Computed values

When Eu4OCl6 (P63mc) is calculated with r2SCAN+rVV10, the average phonon frequency of the Eu atoms is 90 cm^-1, the average phonon frequency of the O atoms is 365 cm^-1 and the average phonon frequency of the Cl atoms is 156 cm^-1.
We ran HSE06 with spin–orbit coupling on positive charge carriers (holes) in marcasite-type cobalt diarsenide and found that its Seebeck coefficient (1e+18 cm⁻³ doping, 600 K) is -3 uV/K, its Seebeck coefficient (1e+19 cm⁻³ doping, 600 K) is -3 uV/K, its Seebeck coefficient (1e+20 cm⁻³ doping, 600 K) is -2 uV/K and its Seebeck coefficient (1e+21 cm⁻³ doping, 600 K) is 0 uV/K.
When positive charge carriers (holes) in cesium cyclopentadienide (Pnma, #62) is calculated with r2SCAN with spin–orbit coupling (remark: The holes are so heavy that they may hop rather than move in bands, which the calculation assumes), the largest ratio of power factor to scattering time at 300 K is 18 ×10¹⁰ W/(m K² s), the largest ratio of power factor to scattering time at 600 K is 20 ×10¹⁰ W/(m K² s) and the largest ratio of power factor to scattering time at 900 K is 20 ×10¹⁰ W/(m K² s).
We ran r²SCAN on zincblende magnesium sulfide and found that its mean linear CTE at 300 K is 5.5 ppm/°C, its linear thermal expansivity α averaged over the range 300–1000 K is 6.7 ppm/°C, its fully quasi-harmonic thermal expansion coefficient at 300 K is 5.7 ppm/°C, its Gruneisen constant at 300 K is 0.61, its thermal pressure coefficient γ_V at 300 K is 0.98 MPa/K and its relative volume increase due to zero-point motion is 0.61 % of volume. Measurements on MgS (cubic, Fm-3m) find a linear thermal expansion coefficient of 14.6 10⁻⁶/K.